Compound & Symmetry & Method & Mean net atomic charge of C from Bader analysis [e] & Mean net atomic charge of H from Bader analysis [e] & Mean net atomic charge of O from Bader analysis [e] & Mean net atomic charge of F from Bader analysis [e] \\
\hline
C16H19FO & P21 & r2SCAN+rVV10 & 0.08 & 0.03 & -1.22 & -0.68 \\